Computed values

formula & symmetry & functional & total releasable H2 content by weight [%] \\
\hline
BeBH4 & No. 12 & r2SCAN & 16.90 \\